DFT results

trigonal In₂Sr₃Li (#164) by DFT (r2SCAN) => Sr 4d contribution to N(EF) in states per eV per Sr atom 0.43, In 5s contribution to N(EF) in states per eV per In atom 0.023, In 5p contribution to N(EF) in states per eV per In atom 0.82
orthorhombic RhMg₃ (#59) by DFT (r2SCAN) => Rh 4d contribution to N(EF) in states per eV per Rh atom 0.49
NiRh5Ir6 (Immm) by DFT (r2SCAN) => Ni 3d contribution to N(EF) in states per eV per Ni atom 1.24, Rh 4d contribution to N(EF) in states per eV per Rh atom 1.09, Ir 5d contribution to N(EF) in states per eV per Ir atom 1.04
orthorhombic Al₂GaRhSc₃Si₂ (#38) by DFT (r2SCAN) => Sc 3d contribution to N(EF) in states per eV per Sc atom 0.53, Rh 4d contribution to N(EF) in states per eV per Rh atom 0.27, Ga 4s contribution to N(EF) in states per eV per Ga atom 0.018, Ga 4p contribution to N(EF) in states per eV per Ga atom 0.16, Al 3p contribution to N(EF) in states per eV per Al atom 0.15, Si 3p contribution to N(EF) in states per eV per Si atom 0.074
tetragonal RuNiCaP₂ (#119) by DFT (r2SCAN) => Ca 3d contribution to N(EF) in states per eV per Ca atom 0.20, Ni 3d contribution to N(EF) in states per eV per Ni atom 0.32, Ru 4d contribution to N(EF) in states per eV per Ru atom 0.53, P 3p contribution to N(EF) in states per eV per P atom 0.18
orthorhombic IrNiMg₂Ge₂ (#72) by DFT (r2SCAN) => Ni 3d contribution to N(EF) in states per eV per Ni atom 0.65, Ir 5d contribution to N(EF) in states per eV per Ir atom 0.60, Ge 4s contribution to N(EF) in states per eV per Ge atom 0.047, Ge 4p contribution to N(EF) in states per eV per Ge atom 0.52
orthorhombic RuMoSi (#62) by DFT (r2SCAN) => Mo 4d contribution to N(EF) in states per eV per Mo atom 0.88, Ru 4d contribution to N(EF) in states per eV per Ru atom 0.47, Si 3p contribution to N(EF) in states per eV per Si atom 0.076
TaCoRh (P63/mmc) by DFT (r2SCAN) => Ta 5d contribution to N(EF) in states per eV per Ta atom 0.29, Co 3d contribution to N(EF) in states per eV per Co atom 0.49, Rh 4d contribution to N(EF) in states per eV per Rh atom 0.54
CaRh3Sn6 (Cmcm) by DFT (r2SCAN) => Ca 3d contribution to N(EF) in states per eV per Ca atom 0.20, Rh 4d contribution to N(EF) in states per eV per Rh atom 0.34, Sn 5s contribution to N(EF) in states per eV per Sn atom 0.058, Sn 5p contribution to N(EF) in states per eV per Sn atom 0.26
tetragonal Zn₂Pd₉Sc (#123) by DFT (r2SCAN) => Sc 3d contribution to N(EF) in states per eV per Sc atom 0.55, Pd 4d contribution to N(EF) in states per eV per Pd atom 0.98, Zn 3d contribution to N(EF) in states per eV per Zn atom 0.017
monoclinic AlAu₄Ti (#12) by DFT (r2SCAN) => Ti 3d contribution to N(EF) in states per eV per Ti atom 1.01, Au 5d contribution to N(EF) in states per eV per Au atom 0.046, Al 3p contribution to N(EF) in states per eV per Al atom 0.10
monoclinic PtBa₃As (#14) by r²SCAN+rVV10 => Ba 5d contribution to N(EF) in states per eV per Ba atom 0.45, Pt 5d contribution to N(EF) in states per eV per Pt atom 0.064, As 4s contribution to N(EF) in states per eV per As atom 0.013, As 4p contribution to N(EF) in states per eV per As atom 0.21
rhombohedral BiAu₉Sr₂ (#166) by DFT (r2SCAN) => Sr 4d contribution to N(EF) in states per eV per Sr atom 0.24, Au 5d contribution to N(EF) in states per eV per Au atom 0.049, Bi 6s contribution to N(EF) in states per eV per Bi atom 0.013, Bi 6p contribution to N(EF) in states per eV per Bi atom 0.50
monoclinic Al₉Cu₃Ca₂ (#15) by DFT (r2SCAN) => Ca 3d contribution to N(EF) in states per eV per Ca atom 0.44, Cu 3d contribution to N(EF) in states per eV per Cu atom 0.14, Al 3p contribution to N(EF) in states per eV per Al atom 0.27
monoclinic Sn₂Au₆Ag (#12) by DFT (r2SCAN) => Ag 4d contribution to N(EF) in states per eV per Ag atom 0.058, Au 5d contribution to N(EF) in states per eV per Au atom 0.088, Sn 5s contribution to N(EF) in states per eV per Sn atom 0.10, Sn 5p contribution to N(EF) in states per eV per Sn atom 0.50
tetragonal AlIr₅Sc₂B₂ (#127) by DFT (r2SCAN) => Sc 3d contribution to N(EF) in states per eV per Sc atom 0.065, Ir 5d contribution to N(EF) in states per eV per Ir atom 0.11, Al 3p contribution to N(EF) in states per eV per Al atom 0.012, B 2p contribution to N(EF) in states per eV per B atom 0.050
tetragonal Ir₂ScB₂ (#139) by DFT (r2SCAN) => Sc 3d contribution to N(EF) in states per eV per Sc atom 0.63, Ir 5d contribution to N(EF) in states per eV per Ir atom 0.27, B 2p contribution to N(EF) in states per eV per B atom 0.16
Mg6AuIn (P-6m2) by DFT (r2SCAN) => Au 5d contribution to N(EF) in states per eV per Au atom 0.037, In 5s contribution to N(EF) in states per eV per In atom 0.076, In 5p contribution to N(EF) in states per eV per In atom 0.39
tetragonal Pd₉V₂Sc (#123) by DFT (r2SCAN) => Sc 3d contribution to N(EF) in states per eV per Sc atom 0.20, V 3d contribution to N(EF) in states per eV per V atom 1.33, Pd 4d contribution to N(EF) in states per eV per Pd atom 0.27
tetragonal Ru₄CaB₄ (#86) by DFT (r2SCAN) => Ca 3d contribution to N(EF) in states per eV per Ca atom 0.29, Ru 4d contribution to N(EF) in states per eV per Ru atom 1.42, B 2p contribution to N(EF) in states per eV per B atom 0.21
LaAuSn (P63/mmc) by DFT (r2SCAN) => La 5d contribution to N(EF) in states per eV per La atom 0.47, La 4f contribution to N(EF) in states per eV per La atom 0.029, Au 5d contribution to N(EF) in states per eV per Au atom 0.034, Sn 5s contribution to N(EF) in states per eV per Sn atom 0.005, Sn 5p contribution to N(EF) in states per eV per Sn atom 0.066
tetragonal Tc₃Ta₂Zr (#123) by DFT (r2SCAN) => Zr 4d contribution to N(EF) in states per eV per Zr atom 0.21, Ta 5d contribution to N(EF) in states per eV per Ta atom 0.19, Tc 4d contribution to N(EF) in states per eV per Tc atom 0.56
tetragonal AuRh₃La₂As₄ (#115) by DFT (r2SCAN) => La 5d contribution to N(EF) in states per eV per La atom 0.35, La 4f contribution to N(EF) in states per eV per La atom 0.098, Rh 4d contribution to N(EF) in states per eV per Rh atom 0.65, Au 5d contribution to N(EF) in states per eV per Au atom 0.14, As 4s contribution to N(EF) in states per eV per As atom 0.063, As 4p contribution to N(EF) in states per eV per As atom 0.30
monoclinic VCrSe₄ (#10) by r²SCAN+rVV10 => Cr 3d contribution to N(EF) in states per eV per Cr atom 0.15, V 3d contribution to N(EF) in states per eV per V atom 0.36, Se 4p contribution to N(EF) in states per eV per Se atom 0.11
tetragonal SnLa₈As₅ (#82) by r²SCAN+rVV10 => La 5d contribution to N(EF) in states per eV per La atom 1.14, La 4f contribution to N(EF) in states per eV per La atom 0.11, Sn 5s contribution to N(EF) in states per eV per Sn atom 0.011, Sn 5p contribution to N(EF) in states per eV per Sn atom 0.22, As 4s contribution to N(EF) in states per eV per As atom 0.007, As 4p contribution to N(EF) in states per eV per As atom 0.11
orthorhombic U₂Pa₂Se₇ (#44) by DFT (r2SCAN) => Pa 6d contribution to N(EF) in states per eV per Pa atom 0.058, Pa 5f contribution to N(EF) in states per eV per Pa atom 0.39, U 6d contribution to N(EF) in states per eV per U atom 0.15, U 5f contribution to N(EF) in states per eV per U atom 0.58, Se 4p contribution to N(EF) in states per eV per Se atom 0.020
tetragonal Zn₂Rh₂Ba (#139) by DFT (r2SCAN) => Ba 5d contribution to N(EF) in states per eV per Ba atom 0.28, Rh 4d contribution to N(EF) in states per eV per Rh atom 0.43, Zn 3d contribution to N(EF) in states per eV per Zn atom 0.008
tetragonal La₅Si₂Sb (#140) by DFT (r2SCAN) => La 5d contribution to N(EF) in states per eV per La atom 0.81, La 4f contribution to N(EF) in states per eV per La atom 0.076, Si 3p contribution to N(EF) in states per eV per Si atom 0.15, Sb 5s contribution to N(EF) in states per eV per Sb atom 0.022, Sb 5p contribution to N(EF) in states per eV per Sb atom 0.12
YPt2Cu2 (I4/mmm) by DFT (r2SCAN) => Y 4d contribution to N(EF) in states per eV per Y atom 0.28, Pt 5d contribution to N(EF) in states per eV per Pt atom 0.18, Cu 3d contribution to N(EF) in states per eV per Cu atom 0.095
cubic Mn₄NiCuSe₈ (#216) by DFT (r2SCAN) => Cu 3d contribution to N(EF) in states per eV per Cu atom 0.31, Ni 3d contribution to N(EF) in states per eV per Ni atom 1.26, Mn 3d contribution to N(EF) in states per eV per Mn atom 0.31, Se 4p contribution to N(EF) in states per eV per Se atom 0.45
monoclinic GaPt₃Ti (#15) by DFT (r2SCAN) => Ti 3d contribution to N(EF) in states per eV per Ti atom 0.76, Pt 5d contribution to N(EF) in states per eV per Pt atom 0.22, Ga 4s contribution to N(EF) in states per eV per Ga atom 0.026, Ga 4p contribution to N(EF) in states per eV per Ga atom 0.23
Sc5S2 (C2/c) by DFT (r2SCAN) => Sc 3d contribution to N(EF) in states per eV per Sc atom 1.00, S 3p contribution to N(EF) in states per eV per S atom 0.055